DFT results

Cs3ReCl2F6 [C2/m] | r2SCAN | energy above hull: 42 meV/atom | cohesive energy: 3.95 eV/atom | density: 4.19 g/cm³ | formation energy with spin-orbit coupling: -2.494 eV/atom